Computed values

[HSE06] orthorhombic vanadyl arsenate(001) surface (Pnma, no. 62), 2 O (out of VO2) termination above V (out of VO2), O, As, 4 O, As, O, VO2 and VO2, from the bulk band edges: surface electron affinity = 5.26 eV
[r2SCAN] orthorhombic CuCrHfS4(011) surface (Imma, no. 74), a half-occupied layer of Cr termination above Cu, from the bulk band edges: surface electron affinity = 4.38 eV
[HSE06] monoclinic SnTa2O6(100) surface (C2/c, no. 15), a half-occupied layer of Sn termination above O, from the bulk band edges: surface electron affinity = 2.46 eV
[r2SCAN] orthorhombic TlFe2S2(041) surface (Cmcm, no. 63), Tl termination above S, from the bulk band edges: surface electron affinity = 3.37 eV
[HSE06] orthorhombic In4AsP3(001) surface (Amm2, no. 38), a half-occupied layer of In termination above 2 P, from the bulk band edges: surface electron affinity = 3.92 eV
[HSE06] orthorhombic CsAgBr2(010) surface (Cmcm, no. 63), Br termination above Cs, from the bulk band edges: surface electron affinity = 2.15 eV
[r2SCAN+rVV10] tetragonal germanium ditelluride(001) surface (I-42d, no. 122), 2 Te termination above Ge, from the bulk band edges: surface electron affinity = 4.74 eV
[WC] tetragonal Ba2MgF6(100) surface (I4/mmm, no. 139), 4.0 Å thin film: surface electron affinity = 0.57 eV
[HSE06] monoclinic K2BeO2(010) surface (P21/c, no. 14), 11.5 Å thin film: surface electron affinity = 1.14 eV
[r2SCAN] half-Heusler TbNiSb(100) surface, a half-occupied layer of Ni termination above TbSb, from the bulk band edges (remark: 4f levels left out): surface electron affinity = 3.33 eV
[optB88-vdW] monoclinic TaWReS6 (Cm, no. 8), 2D sheet, 1L: surface electron affinity = 4.62 eV
[r2SCAN] tetragonal Rb2PdH4(100) surface (P42/mnm, no. 136), H termination above Rb2PdH2, from the bulk band edges: surface electron affinity = 1.53 eV
[r2SCAN] monoclinic MgZn2Se3(010) surface (Cc, no. 9), Zn2Se2 termination above MgZnSe2, from the bulk band edges: surface electron affinity = 3.94 eV
[PBEsol] SrSiAs2, (110) surface slab, slab thickness of about 10 Å, indexed in the ordered cell, As atoms nearest the surface replaced with P: electron affinity = 3.06 eV
[r2SCAN+rVV10] triclinic C3H9AsN6O4(1-11) surface (P-1, no. 2), H termination above O, from the bulk band edges: surface electron affinity = 2.05 eV
[HISS] monoclinic LiFeAl2O6(010) surface (C2/m, no. 12), 4.2 Å thin film (remark: not the ground state): surface electron affinity = 5.04 eV
[r2SCAN+rVV10] rhombohedral MgCdTe2(01-18) surface (R3m, no. 160), MgCdTe2 termination above MgCdTe2, from the bulk band edges: surface electron affinity = 3.92 eV
[r2SCAN+U] orthorhombic cobalt orthoborate(011) surface (Pnnm, no. 58), O termination above CoO, from the bulk band edges: surface electron affinity = 2.95 eV
[HSE06] NaGaH4 (Cmcm), (001) surface, ending in H over NaGaH2, from the bulk band edges: surface electron affinity = 1.41 eV
[HSE06] tetragonal Pb3SnSe4(100) surface (I4/mmm, no. 139), 6.1 Å thin film: surface electron affinity = 2.88 eV
[PBEsol] orthorhombic Mg2Cd2HgTe5(100) surface (Imm2, no. 44), 6.9 Å thin film: surface electron affinity = 3.66 eV
[r2SCAN] rhombohedral MgCd4Te5(11-20) surface (R3m, no. 160), 9.2 Å thin film: surface electron affinity = 3.61 eV
[HSE06] cubic Y2MnSe4(100) surface (Fd-3m, no. 227), a half-occupied layer of Mn termination above Y2Se4, from the bulk band edges: surface electron affinity = 3.93 eV
[HSE06] hexagonal NaGeSb(10-10) surface (P63mc, no. 186), 7.0 Å thin film: surface electron affinity = 3.23 eV